Calculated properties

Crystal, Symmetry, Theory, Remark, Result
Hf3Sn5S12, No. 166, r2SCAN+rVV10, -, "cell volume (hexagonal axes, 60 atoms) 1390 Å³; volume per atom 23.17 Å³"
Ti8ZnCd, No. 65, PBEsol, doubtful: it relaxed to a cell whose proportions differ from the given one's by over 8%, unit cell volume 331.6 Å³; number of formula units Z 2
Cd3Zn2Se2S2Te, No. 44, optPBE-vdW, -, volume of the conventional unit cell 540.7 Å³; number of formula units Z 2; volume per atom 27.03 Å³
BaAc2NpN5, No. 71, r2SCAN, -, unit cell volume (Z = 2) 333.7 Å³
CaSnN2, No. 29, r2SCAN+rVV10, -, unit-cell volume (Z = 4) 253.3 Å³
Cu3Au-type LiAu3, -, r2SCAN, -, conventional cell volume (4 atoms) 65.16 Å³; volume per atom 16.29 Å³
AgCO2F2, No. 14, r2SCAN, -, unit-cell volume (12 atoms) 164.2 Å³; volume per atom 13.68 Å³
Rb2LiSb, No. 63, PBEsol, -, unit cell volume 610.3 Å³; number of formula units Z 4
HfTaSe, No. 129, r2SCAN+D3(BJ), -, volume of the conventional unit cell (6 atoms) 118.3 Å³; volume per atom 19.71 Å³
Cs8Fe8SnGe15O48, No. 1, r2SCAN+U, -, cell volume V 1441 Å³; number of formula units Z 1
B2AsPO8, No. 82, MACE-MPA-0 (machine-learned potential), -, conventional cell volume 562.6 Å³; number of atoms in the cell 48; volume per atom 11.72 Å³
ZnVO3F, No. 31, r2SCAN+rVV10, -, volume of the unit cell 124.3 Å³; number of atoms in the cell 12
α-elemental tin, No. 227, LAK, -, cell volume 304.4 Å³; number of atoms in the cell 8
Ba2PoTe, No. 123, PET-MAD-S 1.6 (machine-learned potential), -, unit cell volume 179.0 Å³; number of formula units Z 1; volume per atom 44.74 Å³
Zr3Os3Ge2B, No. 189, r2SCAN, -, conventional cell volume (Z = 1) 138.8 Å³; volume per atom 15.42 Å³
WCuAl2, No. 123, EAM (force field), doubtful: it relaxed to a cell whose proportions differ from the given one's by over 8%, unit cell volume (4 atoms) 61.52 Å³
AgCu3Co2Sn2, No. 38, PBEsol, -, unit cell volume (16 atoms) 223.7 Å³
Ag3Zn, Pm-3m, PET-OMAD-S (machine-learned potential), -, conventional cell volume (Z = 1) 63.53 Å³
SnGeSi4, No. 44, PET-OMat-S (machine-learned potential), -, volume of the conventional unit cell 278.5 Å³; number of atoms in the cell 12
Sc4BiS2, No. 63, r2SCAN, -, unit cell volume 583.8 Å³; number of atoms in the cell 28
Sc2CrC2, No. 12, r2SCAN, -, unit cell volume (Z = 4) 268.9 Å³
WTi2SiC4, No. 156, HSE06, -, unit cell volume (8 atoms) 97.58 Å³
Ge2As2Te5, No. 164, r2SCAN+D4, -, volume of the unit cell 255.7 Å³; number of formula units Z 1
MgZn2SSe2, No. 156, LDA, -, volume of the unit cell (6 atoms) 133.8 Å³